Computed values

Task: estimate the r2SCAN+rVV10 with HSE06 band edges result for V_Mg in ZnMgSe2 (R3m) (in the growth that favours it most).
Answer: defect formation energy E^f for a mid-gap Fermi level 1.55 eV

Task: estimate the r2SCAN with HSE06 band edges result for N on O's site in K6Si2O7 (P21/c) (site 2a at 0 0 0, in the growth that favours it most).
Answer: defect formation energy E^f for a mid-gap Fermi level 1.41 eV

Q: What does r2SCAN+rVV10 with HSE06 band edges give for V_Sr in Sr3Ba2As4 (P2_1/c) (site 2a at 0 0 0, in the growth that favours it most) (remark: further charges may be stable)?
A: The defect formation energy E^f for a mid-gap Fermi level is 0.81 eV.

Task: estimate the r2SCAN with HSE06 band edges result for Li_i in niobia (Nb2O5) (P1) (in the growth that favours it most).
Answer: defect formation energy E^f for a mid-gap Fermi level -1.20 eV

Task: estimate the r2SCAN with HSE06 band edges result for interstitial Ag in AgScSe2 (P-3m1) (in the growth that favours it most).
Answer: defect formation energy E^f for a mid-gap Fermi level 1.06 eV

Q: What does r2SCAN+rVV10 with HSE06 band edges give for As_P in Ca8AsP3I4 (R-3m) (in the growth that favours it most)?
A: The defect formation energy E^f for a mid-gap Fermi level is -0.03 eV.

Task: estimate the r2SCAN with HSE06 band edges result for Ge vacancy in TlAlGeS3 (P21/m) (in the growth that favours it most).
Answer: defect formation energy E^f for a mid-gap Fermi level -0.26 eV

Q: What does r2SCAN with HSE06 band edges give for V_Bi in Bi3SbO7 (P-1) (site 2i at 0.26 0.54 0.37, in the growth that favours it most)?
A: The defect formation energy E^f for a mid-gap Fermi level is 1.28 eV.

Q: What does r2SCAN+rVV10 with HSE06 band edges give for H_i in rhombohedral germanium monotelluride (in the growth that favours it most)?
A: The defect formation energy E^f for a mid-gap Fermi level is 1.77 eV.

Q: What does r2SCAN+rVV10 with HSE06 band edges give for Be on B's site in BaB2Se4 (Cccm) (in the growth that favours it most) (remark: further charges may be stable)?
A: The defect formation energy E^f for a mid-gap Fermi level is 0.22 eV.

Q: What does r2SCAN with HSE06 band edges give for H_i in LiC2O2 (C2/m) (in the growth that favours it most)?
A: The defect formation energy E^f for a mid-gap Fermi level is 1.83 eV.

Task: estimate the r2SCAN with HSE06 band edges result for P_Si in devitrite (Ca3Na2Si6O16) (site 2i at 0.29 0.92 0.65, in the growth that favours it most).
Answer: defect formation energy E^f for a mid-gap Fermi level 0.56 eV

Task: estimate the r2SCAN with HSE06 band edges result for N_C in 21R-carborundum (site 3a at 0 0 0.13, in the growth that favours it most).
Answer: defect formation energy E^f for a mid-gap Fermi level 0.08 eV

Task: estimate the r2SCAN+rVV10 with HSE06 band edges result for Y on Bi's site in YBiSe3 (P21/m) (in the growth that favours it most).
Answer: defect formation energy E^f for a mid-gap Fermi level -0.06 eV

Task: estimate the r2SCAN with HSE06 band edges result for V_Sn in tin(II) tetraborate (SnB4O7) (Pmn2_1) (in the growth that favours it most) (remark: further charges may be stable).
Answer: defect formation energy E^f for a mid-gap Fermi level -0.07 eV

Task: estimate the r2SCAN with HSE06 band edges result for V_N in Zn2GeSiN4 (P2_1) (site 2a at 0.44 0.87 0.39, in equilibrium with the phases into which the crystal would decompose) (remark: further charges may be stable).
Answer: defect formation energy E^f for a mid-gap Fermi level 1.67 eV

Q: What does r2SCAN+rVV10 with HSE06 band edges give for H_i in SnTiO3 (P2_1/m) (in the growth that favours it most) (remark: further charges may be stable)?
A: The defect formation energy E^f for a mid-gap Fermi level is 1.07 eV.

Q: What does r2SCAN with HSE06 band edges give for Pr on Zn's site in Zn2TiO4 (P4322) (site 4c at 0.25 0.25 0.62, in the growth that favours it most) (remark: further charges may be stable)?
A: The defect formation energy E^f for a mid-gap Fermi level is 0.67 eV.

Q: What does r2SCAN+rVV10 with HSE06 band edges give for Te_S in In2Cu2Te3S (C2) (in the growth that favours it most)?
A: The defect formation energy E^f for a mid-gap Fermi level is -0.02 eV.

Task: estimate the r2SCAN+rVV10 with HSE06 band edges result for interstitial H in In2TeSe2 (I41md) (in the growth that favours it most) (remark: further charges may be stable).
Answer: defect formation energy E^f for a mid-gap Fermi level 1.47 eV

Task: estimate the r2SCAN with HSE06 band edges result for V_Ag in Cu2AgPS4 (Pmn2_1) (in the growth that favours it most).
Answer: defect formation energy E^f for a mid-gap Fermi level -0.60 eV

Q: What does r2SCAN with HSE06 band edges give for V_S in Pd2BaS4 (P2_1/m) (site 2e at 0.8 0.25 0.51, in the growth that favours it most)?
A: The defect formation energy E^f for a mid-gap Fermi level is 0.59 eV.

Q: What does r2SCAN with HSE06 band edges give for F on S's site in ErCuS2 (Pnma) (site 4c at 0.3 0.25 0.26, in the growth that favours it most)?
A: The defect formation energy E^f for a mid-gap Fermi level is 1.57 eV.

Task: estimate the r2SCAN with HSE06 band edges result for V_Y in Sc2YN3 (P-3m1) (in the growth that favours it most).
Answer: defect formation energy E^f for a mid-gap Fermi level 5.12 eV